scheelite-type PbWO4 / a search for surface states (r²SCAN) (remark: may differ on a face or cut of like energy) / computed reach of empty surface states into the gap 0.00 eV / computed reach of filled surface states into the gap 0.00 eV / computed part of the gap that surface states fill 0.00 eV